Task: estimate the r2SCAN result for CsPd3HgS2 (space group R-3m).
Answer: minimum plasma frequency over all directions 0.17 eV, intraband plasma frequency maximised over crystal directions 4.46 eV, root-mean-square band velocity at EF 6.85 10⁵ m/s, ρ × λ 25.4 10⁻¹⁶ Ω m², ρλ along the best axis 16.9 10⁻¹⁶ Ω m² and current spin polarisation (positive for majority spin) 0.0 %